Calculated properties

formula & symmetry & functional & total magnetic moment [μB/formula unit] \\
\hline
Mg4Co & Ibam & r2SCAN & 1.37 \\